DFT results

Calculations on Sc3PtIn3Sn2 [P-62m] with r2SCAN yield a plasma frequency of 3.23 eV, a rms Fermi velocity of 3.61 ×10⁵ m/s, a resistivity times mean free path of 19.2 ×10⁻¹⁶ Ω m², a lowest plasma frequency of 2.53 eV, a highest plasma frequency of 3.53 eV and a resistivity times mean free path along best axis of 16.5 ×10⁻¹⁶ Ω m².

Calculations on Ruddlesden–Popper Sr4Ru3O10 [Cmce] with r2SCAN yield a plasma frequency of 2.09 eV, a rms Fermi velocity of 3.78 ×10⁵ m/s, a resistivity times mean free path of 46.1 ×10⁻¹⁶ Ω m², a highest plasma frequency of 2.55 eV, a resistivity times mean free path along best axis of 31.2 ×10⁻¹⁶ Ω m² and a spin polarisation of current of -100 %.

Calculations on Mo2MnSnN [P4/mmm] with r2SCAN yield a plasma frequency of 4.28 eV, a rms Fermi velocity of 4.39 ×10⁵ m/s, a resistivity times mean free path of 12.6 ×10⁻¹⁶ Ω m², a lowest plasma frequency of 4.23 eV, a highest plasma frequency of 4.38 eV and a resistivity times mean free path along best axis of 12.1 ×10⁻¹⁶ Ω m².

Calculations on Y3RhIr2ZnIn2 [Amm2] with r2SCAN yield a plasma frequency of 3.14 eV, a rms Fermi velocity of 3.33 ×10⁵ m/s, a resistivity times mean free path of 18.9 ×10⁻¹⁶ Ω m², a lowest plasma frequency of 2.78 eV, a highest plasma frequency of 3.62 eV and a resistivity times mean free path along best axis of 13.1 ×10⁻¹⁶ Ω m².